Calculations on the (210) surface of Ta3Be2 in P4/mbm with DFT (r2SCAN) yield a surface energy of 3.0 J m-2. With DFT (r2SCAN), we obtain for the (102) surface of BeRh2O4 in Pnma a surface energy of 1.7 J m-2. Calculations on the alpha-Ti(10-12) surface with DFT (r2SCAN) yield a surface energy of 2.2 J m-2. Experiment gives Ti (P63/mmc) a mean surface energy of 1.7 J/m². Calculations on the (100) surface of Sc2ON in Fd-3m with DFT (r2SCAN) yield a surface energy of 1.4 J m-2. Calculations on the (100) surface of BaPt2InSn in P21/m (ending in Sn over Pt) with DFT (r2SCAN) yield a surface energy of 0.8 J m-2. With DFT (r2SCAN), we obtain for the O7 Se2 Zn2(-111) surface in P1, #1 a surface energy of 0.5 J m-2. With DFT (r2SCAN), we obtain for the Ag1 Ga2 Tb1(210) surface in Pnma, #62 a surface energy of 1.1 J m-2. With DFT (r2SCAN), we obtain for the Hf12 Mo4 N24 Sc7 Ti1(01-1) surface in P1, #1 a surface energy of 2.1 J m-2.